Computed values

At the r²SCAN level, Ba2Pt4Ga3Sb (P-4m2, #115) shows a unit cell volume (Z = 1) of 217.7 Å³ and a volume per atom of 21.77 Å³.

At the EAM (force field) level, TaW2Mo (C2/m, #12) shows a unit cell volume of 130.1 Å³ and a number of formula units Z of 2.

At the PET-OMat-S (machine-learned potential) level, MgPb3S4 (C2/m, #12) shows a unit cell volume (16 atoms) of 397.5 Å³.

At the HSE level, LiBiSe2 (R-3m, #166) shows a unit cell volume (hexagonal axes, 12 atoms) of 288.2 Å³.

At the r²SCAN level, YCuPH (P4/nmm, #129) shows a unit cell volume of 110.6 Å³, a number of atoms in the cell of 8 and a volume per atom of 13.82 Å³.

At the GGA-PBE level, In3GaP4 (P-43m, #215) shows a unit cell volume of 199.9 Å³, a number of formula units Z of 1 and a volume per atom of 24.99 Å³.

At the PW91 level, ScGa3O6 (Cm, #8) shows a unit cell volume (20 atoms) of 232.6 Å³ and a volume per atom of 11.63 Å³.

At the GGA-PBEsol level, InAlPSb (P3m1, #156) shows a unit cell volume (8 atoms) of 216.6 Å³.

At the GFN1-xTB (tight binding) level, ordered AlP0.75As0.25 (Cm, #8) shows a unit cell volume (16 atoms) of 342.9 Å³.

According to GGA-PBEsol, ordered W0.5Mo0.5 (Cmmm, #65) has a unit cell volume of 61.94 Å³ and a number of atoms in the cell of 4.

At the r²SCAN level, Nb8Ni (I4/mmm, #139) shows a unit cell volume of 309.5 Å³ and a number of formula units Z of 2.

According to MACE-MPA-0 (machine-learned potential), CoPtNiAl3 (P4mm, #99) has a unit cell volume of 76.26 Å³ and a number of formula units Z of 1.

According to GGA-PBEsol, Ni3CoB4 (Pm, #6) has a unit cell volume of 62.30 Å³, a number of atoms in the cell of 8 and a volume per atom of 7.788 Å³.

At the r²SCAN level, AgHf3Ti6S18 (P-3m1, #164) shows a unit cell volume (Z = 1) of 599.2 Å³.

According to r2SCAN+U+rVV10, Bi2MnBr8 (C2/m, #12) has a unit cell volume (22 atoms) of 661.1 Å³ and a volume per atom of 30.05 Å³.

At the r²SCAN level, Pt3Ni2Au (P4/mmm, #123) (remark: doubtful) shows a unit cell volume of 85.36 Å³ and a number of atoms in the cell of 6.

At the r2SCAN+rVV10 level, Ge4Se3Te (Pm, #6) shows a unit cell volume of 198.7 Å³ and a number of formula units Z of 1.

According to GGA-PBEsol, Sr3Al2Ge2 (Immm, #71) has a unit cell volume (Z = 2) of 384.9 Å³.

According to r²SCAN, HfNb3Co8 (R3m, #160) has a unit cell volume (hexagonal axes, 36 atoms) of 473.0 Å³ and a volume per atom of 13.14 Å³.

At the r²SCAN level, In2PAs (Cm) shows a unit cell volume (24 atoms) of 650.0 Å³.

At the LDA level, RhAgCu2 (Pmm2, #25) shows a unit cell volume of 52.06 Å³ and a number of atoms in the cell of 4.

According to SOGGA11, Lu5Se4S (I4/mmm, #139) has a unit cell volume of 440.2 Å³ and a number of formula units Z of 2.

According to r²SCAN, Nd10SiO4(AsO4)9 (I-4, #82) has a unit cell volume of 1520 Å³ and a number of atoms in the cell of 120.

According to AM05, MgCa3O4 (P-43m, #215) has a unit cell volume (Z = 1) of 128.0 Å³.